{"formula": "B2 La1 N3", "sg": "Cm", "xc": "derived from the RPA on formation and cohesion (on PBEsol's orbitals)", "RPA formation energy per N atom [eV]": -2.55}